ZrTa3C4 in I4/mmm
functional: r²SCAN
cell volume: 184.5 Å³
number of atoms in the cell: 16